Within WC, a (10-10) film of Zr6Ga2Al (about 13 Å thick (on the ordered crystal's own axes), with Si for the outermost Ga) is found to have a density of states within about 0.2 eV of the Fermi level of 1.237 states/eV per atom.
TiPtCuAu (space group I-4m2) was studied in DFT-r2SCAN, where its formation energy equals -0.48 eV per atom.
Sc3Al (space group Immm, #71) was studied in DFT-r2SCAN, where its absorption of a small sphere in water (400 to 700 nm) equals 18 μm²/μm³ and its absorption of a small sphere in water (700 to 1350 nm) equals 6.0 μm²/μm³.
Within r²SCAN + SOC, CaSnN2 (space group I-42d, #122) is found to have a valence spin splitting of 0.00 meV and a conduction spin splitting of 0.00 meV.
Within r²SCAN+rVV10, TiVSe4 (space group P2/m, #10) is found to have an elastic constant (C46) of 4.5 GPa.
The (111) surface of Cu2CdGeTeS3 (space group Cm) was studied in r²SCAN+rVV10, where its surface energy equals 0.58 J/m².
Interstitial Ru in B-Ta2O5 (space group C2/c, #15) (growth conditions most conducive to defect formation) was studied in r²SCAN with HSE06 band edges (remark: further charges may be stable), where its formation energy with Fermi level at valence band top (charge +4) equals -8.23 eV, its formation energy with Fermi level at valence band top (charge +3) equals -6.38 eV, its formation energy with Fermi level at valence band top (charge +2) equals -4.23 eV, its formation energy with Fermi level at valence band top (charge +1) equals -0.32 eV and its formation energy with Fermi level at valence band top (charge 0) equals 3.71 eV.
Ni4Ga3 (space group R-3, #148) was studied in DFT-r2SCAN, where its electrons per atom (filled shells, Ni 3d) equals 8.9, its band centre from the Fermi level (filled shells, Ni 3d) equals -2.05 eV, its electrons per atom (filled shells, Ga 4s) equals 1.1, its band centre from the Fermi level (filled shells, Ga 4s) equals -7.73 eV, its electrons per atom (filled shells, Ga 4p) equals 2.4 and its band centre from the Fermi level (filled shells, Ga 4p) equals -4.62 eV.